First-principles data

* TaNi2Ba3O9 (space group Cm): r2SCAN+U unit-cell volume 414.3 Å³, number of formula units Z 2